Calculated properties

crystal  space group  functional  electrons outside the atoms per formula unit
Al3OsY10  P63/mmc  r²SCAN  0.89
AgSr2Ba5  Pbam  r²SCAN  0.10
BiGa2Sc5  I4/mcm  r²SCAN  0.22
Y5Al2Sn  I4/mcm  r²SCAN  0.13